Calculated properties

yttrium copper germanide (Y2Cu2Ge3) in Cmcm / r²SCAN / formation energy relative to the convex hull: 12 meV/atom / energy of cohesion: 4.63 eV/atom / N(E_F): 0.22 per eV per atom / unrenormalized Sommerfeld coefficient γ_0: 3.57 mJ/(mol K²) / density: 6.83 g/cm³
intermetallic WMo4Al in C2/m / r²SCAN / formation energy relative to the convex hull: 90 meV/atom / energy of cohesion: 5.76 eV/atom / N(E_F): 0.50 per eV per atom / unrenormalized Sommerfeld coefficient γ_0: 7.08 mJ/(mol K²) / density: 10.61 g/cm³ / formation energy per atom including spin-orbit coupling: -0.079 eV/atom
Cu5Ag2 in C2/m / r²SCAN / formation energy relative to the convex hull: 91 meV/atom / energy of cohesion: 3.51 eV/atom / N(E_F): 0.28 per eV per atom / unrenormalized Sommerfeld coefficient γ_0: 4.62 mJ/(mol K²) / density: 9.61 g/cm³
barium arsenide (Ba5As9) in Fdd2 / r2SCAN+rVV10 / formation energy relative to the convex hull: 15 meV/atom / energy of cohesion: 3.79 eV/atom / N(E_F): 0.22 per eV per atom / unrenormalized Sommerfeld coefficient γ_0: 7.4 mJ/(mol K²) / density: 5.34 g/cm³
Mg3AuAl3Ge2 in P-62m / r²SCAN / formation energy relative to the convex hull: 32 meV/atom / energy of cohesion: 3.32 eV/atom / N(E_F): 0.21 per eV per atom / unrenormalized Sommerfeld coefficient γ_0: 4.32 mJ/(mol K²) / density: 5.11 g/cm³ / formation energy per atom including spin-orbit coupling: -0.323 eV/atom
intermetallic ScAgIn in P6_3/mmc / r²SCAN / formation energy relative to the convex hull: 24 meV/atom / energy of cohesion: 3.48 eV/atom / N(E_F): 0.60 per eV per atom / unrenormalized Sommerfeld coefficient γ_0: 4.23 mJ/(mol K²) / density: 7.16 g/cm³
intermetallic TaV2Mo in P4/mmm / r²SCAN / formation energy relative to the convex hull: 110 meV/atom / energy of cohesion: 5.79 eV/atom / N(E_F): 1.17 per eV per atom / unrenormalized Sommerfeld coefficient γ_0: 11.08 mJ/(mol K²) / density: 10.48 g/cm³ / formation energy per atom including spin-orbit coupling: -0.062 eV/atom
copper nickel telluride (Cu3Ni3Te8) in R-3m / r²SCAN / formation energy relative to the convex hull: 41 meV/atom / energy of cohesion: 3.26 eV/atom / N(E_F): 0.62 per eV per atom / unrenormalized Sommerfeld coefficient γ_0: 20.4 mJ/(mol K²) / density: 7.17 g/cm³ / formation energy per atom including spin-orbit coupling: -0.133 eV/atom